DFT results

| crystal | symmetry | method | result |
|---|---|---|---|
| fct FePt | - | MS-PBEl | unit cell volume 27.32 Å³; number of formula units Z 1 |
| InCu2Sn4 intermetallic | R-3m | SevenNet-0 (machine-learned potential) | unit cell volume (hexagonal axes, 21 atoms) 500.5 Å³; volume per atom 23.83 Å³ |
| InGeO3 | P-31m | HSE06 hybrid DFT | unit cell volume (10 atoms) 145.8 Å³; volume per atom 14.58 Å³ |
| Ta4C5 (tantalum carbide) | I4/m | DFT (PBE) | unit cell volume 218.3 Å³; number of atoms in the cell 18 |
| ZrTi2Pd9 intermetallic | P4/mmm | r2SCAN meta-GGA | unit cell volume 181.9 Å³; number of formula units Z 1 |
| TiHf3Mo2C3 (titanium hafnium molybdenum carbide) | P3m1 | DFT (PBEsol) | unit cell volume 126.5 Å³; number of formula units Z 1 |
| SrCaLaH7 (strontium calcium lanthanum hydride) | P3m1 | r2SCAN meta-GGA | unit cell volume (Z = 1) 134.0 Å³ |
| Y4MgNi intermetallic | F-43m | r2SCAN meta-GGA | unit cell volume (96 atoms) 2576 Å³ |
| Li7Au2 | P-31m | SevenNet-l3i5 (machine-learned potential) | unit cell volume 161.4 Å³; number of formula units Z 1 |
| VRh3Ga2 intermetallic | P4/mmm | r2SCAN meta-GGA | unit cell volume (6 atoms) 81.42 Å³ |
| CaRhBi intermetallic | Pnma | r2SCAN meta-GGA | unit cell volume 277.4 Å³; number of atoms in the cell 12 |
| Heusler ScPd2Sn | - | DFT (PBEsol) | unit cell volume 273.7 Å³; number of formula units Z 4 |
| SnSe2 | I-42d | r2SCAN+rVV10 | unit cell volume (Z = 4) 365.5 Å³ |
| Cs3Au2I (cesium gold iodide) | P4/mmm | DFT (PBEsol) | unit cell volume 237.3 Å³; number of atoms in the cell 6 |
| CuRuO4 (copper ruthenium oxide) | Pnc2 | vdW-DF-cx | unit cell volume 121.0 Å³; number of atoms in the cell 12 |
| zincblende AlAs | - | PW91 | unit cell volume 188.1 Å³; number of formula units Z 4 |